DFT results

Ca2NiAu3Ga4 (space group P-4m2); r²SCAN (remark: metallic, and in good metals electrons carry most of the heat); bulk-to-shear modulus ratio: 3.87; speed of longitudinal sound waves: 3.68 km/s; transverse elastic wave velocity v_t: 1.61 km/s; mean sound speed: 1.82 km/s; T_D: 202 K; minimum phonon thermal conductivity: 0.53 W/m-K
Pd9Zn2In (space group P4/mmm); r²SCAN (remark: metallic, and in good metals electrons carry most of the heat); bulk-to-shear modulus ratio: 5.17; speed of longitudinal sound waves: 4.35 km/s; transverse elastic wave velocity v_t: 1.71 km/s; mean sound speed: 1.93 km/s; T_D: 233 K; minimum phonon thermal conductivity: 0.71 W/m-K
MgPdAg2 (space group P4/mmm); r²SCAN (remark: metallic, and in good metals electrons carry most of the heat); bulk-to-shear modulus ratio: 2.51; speed of longitudinal sound waves: 4.34 km/s; transverse elastic wave velocity v_t: 2.22 km/s; mean sound speed: 2.48 km/s; T_D: 291 K; minimum phonon thermal conductivity: 0.76 W/m-K
LiH2PO3 (space group Pna21); r²SCAN; bulk-to-shear modulus ratio: 1.91; speed of longitudinal sound waves: 5.06 km/s; transverse elastic wave velocity v_t: 2.81 km/s; mean sound speed: 3.13 km/s; T_D: 429 K; minimum phonon thermal conductivity: 1.3 W/m-K
CoAl3 (space group Pnma); r²SCAN (remark: metallic, and in good metals electrons carry most of the heat); bulk-to-shear modulus ratio: 2.25; speed of longitudinal sound waves: 7.00 km/s; transverse elastic wave velocity v_t: 3.70 km/s; mean sound speed: 4.13 km/s; T_D: 510 K; minimum phonon thermal conductivity: 1.4 W/m-K
Ta2Pt3S8 (space group Pbam); r²SCAN; bulk-to-shear modulus ratio: 1.37; speed of longitudinal sound waves: 3.00 km/s; transverse elastic wave velocity v_t: 1.83 km/s; mean sound speed: 2.02 km/s; T_D: 219 K; minimum phonon thermal conductivity: 0.49 W/m-K
CsYbS2 (space group R-3m); r2SCAN+rVV10; bulk-to-shear modulus ratio: 1.69; speed of longitudinal sound waves: 3.84 km/s; transverse elastic wave velocity v_t: 2.21 km/s; mean sound speed: 2.45 km/s; T_D: 241 K; minimum phonon thermal conductivity: 0.50 W/m-K
Mg4In3 (space group Immm); r²SCAN (remark: metallic, and in good metals electrons carry most of the heat); bulk-to-shear modulus ratio: 2.48; speed of longitudinal sound waves: 3.93 km/s; transverse elastic wave velocity v_t: 2.01 km/s; mean sound speed: 2.26 km/s; T_D: 237 K; minimum phonon thermal conductivity: 0.55 W/m-K
ZrIrSi (space group P-62m); r²SCAN (remark: metallic, and in good metals electrons carry most of the heat); bulk-to-shear modulus ratio: 1.88; speed of longitudinal sound waves: 5.92 km/s; transverse elastic wave velocity v_t: 3.30 km/s; mean sound speed: 3.68 km/s; T_D: 435 K; minimum phonon thermal conductivity: 1.1 W/m-K
Y5Pt2Bi (space group I4/mcm); r²SCAN (remark: metallic, and in good metals electrons carry most of the heat); bulk-to-shear modulus ratio: 2.88; speed of longitudinal sound waves: 3.48 km/s; transverse elastic wave velocity v_t: 1.70 km/s; mean sound speed: 1.90 km/s; T_D: 191 K; minimum phonon thermal conductivity: 0.43 W/m-K
Ti3Co2Zn3 (space group P-62m); r²SCAN (remark: metallic, and in good metals electrons carry most of the heat); bulk-to-shear modulus ratio: 2.38; speed of longitudinal sound waves: 5.58 km/s; transverse elastic wave velocity v_t: 2.89 km/s; mean sound speed: 3.24 km/s; T_D: 400 K; minimum phonon thermal conductivity: 1.1 W/m-K
PtAsS4 (space group C2/m); r2SCAN+rVV10 (remark: metallic, and in good metals electrons carry most of the heat); bulk-to-shear modulus ratio: 1.91; speed of longitudinal sound waves: 3.55 km/s; transverse elastic wave velocity v_t: 1.97 km/s; mean sound speed: 2.20 km/s; T_D: 241 K; minimum phonon thermal conductivity: 0.57 W/m-K
La5Cu4Zn (space group P4/mmm); r²SCAN (remark: metallic, and in good metals electrons carry most of the heat); bulk-to-shear modulus ratio: 2.46; speed of longitudinal sound waves: 3.53 km/s; transverse elastic wave velocity v_t: 1.81 km/s; mean sound speed: 2.03 km/s; T_D: 207 K; minimum phonon thermal conductivity: 0.47 W/m-K
Sr3LaNi2O8 (space group Amm2); r2SCAN+U (remark: metallic, and in good metals electrons carry most of the heat); bulk-to-shear modulus ratio: 1.72; speed of longitudinal sound waves: 6.31 km/s; transverse elastic wave velocity v_t: 3.61 km/s; mean sound speed: 4.01 km/s; T_D: 510 K; minimum phonon thermal conductivity: 1.4 W/m-K
ScTaNi2Sn2 (space group R3m); r²SCAN; bulk-to-shear modulus ratio: 1.63; speed of longitudinal sound waves: 5.22 km/s; transverse elastic wave velocity v_t: 3.03 km/s; mean sound speed: 3.36 km/s; T_D: 381 K; minimum phonon thermal conductivity: 0.91 W/m-K
La4SbAsS2 (space group P2/m); r2SCAN+rVV10 (remark: metallic, and in good metals electrons carry most of the heat); bulk-to-shear modulus ratio: 1.77; speed of longitudinal sound waves: 4.66 km/s; transverse elastic wave velocity v_t: 2.65 km/s; mean sound speed: 2.94 km/s; T_D: 287 K; minimum phonon thermal conductivity: 0.59 W/m-K
Sr2YAu4Ga3 (space group P-4m2); r²SCAN (remark: metallic, and in good metals electrons carry most of the heat); bulk-to-shear modulus ratio: 3.27; speed of longitudinal sound waves: 3.32 km/s; transverse elastic wave velocity v_t: 1.55 km/s; mean sound speed: 1.74 km/s; T_D: 182 K; minimum phonon thermal conductivity: 0.44 W/m-K
Fr2AgAlF6 (space group Fm-3m); r²SCAN; bulk-to-shear modulus ratio: 7.16; speed of longitudinal sound waves: 2.98 km/s; transverse elastic wave velocity v_t: 1.02 km/s; mean sound speed: 1.16 km/s; T_D: 134 K; minimum phonon thermal conductivity: 0.42 W/m-K
Sc3Au4Al2 (space group C2/m); r²SCAN (remark: metallic, and in good metals electrons carry most of the heat); bulk-to-shear modulus ratio: 2.48; speed of longitudinal sound waves: 4.13 km/s; transverse elastic wave velocity v_t: 2.12 km/s; mean sound speed: 2.37 km/s; T_D: 267 K; minimum phonon thermal conductivity: 0.66 W/m-K
La2PtAl3 (space group P6_3/mmc); r²SCAN (remark: metallic, and in good metals electrons carry most of the heat); bulk-to-shear modulus ratio: 1.94; speed of longitudinal sound waves: 4.44 km/s; transverse elastic wave velocity v_t: 2.46 km/s; mean sound speed: 2.74 km/s; T_D: 294 K; minimum phonon thermal conductivity: 0.68 W/m-K
NiTi2S4 (space group C2/m); r²SCAN; bulk-to-shear modulus ratio: 1.39; speed of longitudinal sound waves: 6.14 km/s; transverse elastic wave velocity v_t: 3.72 km/s; mean sound speed: 4.11 km/s; T_D: 483 K; minimum phonon thermal conductivity: 1.2 W/m-K
LaCuNb2O7Br (space group P4/mmm); r²SCAN; bulk-to-shear modulus ratio: 2.73; speed of longitudinal sound waves: 6.56 km/s; transverse elastic wave velocity v_t: 3.25 km/s; mean sound speed: 3.65 km/s; T_D: 443 K; minimum phonon thermal conductivity: 1.2 W/m-K
Ti5Ga (space group P-62m); r²SCAN (remark: metallic, and in good metals electrons carry most of the heat); bulk-to-shear modulus ratio: 1.82; speed of longitudinal sound waves: 6.42 km/s; transverse elastic wave velocity v_t: 3.61 km/s; mean sound speed: 4.02 km/s; T_D: 468 K; minimum phonon thermal conductivity: 1.2 W/m-K
SrAlGeF (space group P4/nmm); r²SCAN (remark: metallic, and in good metals electrons carry most of the heat); bulk-to-shear modulus ratio: 1.69; speed of longitudinal sound waves: 4.92 km/s; transverse elastic wave velocity v_t: 2.83 km/s; mean sound speed: 3.15 km/s; T_D: 346 K; minimum phonon thermal conductivity: 0.81 W/m-K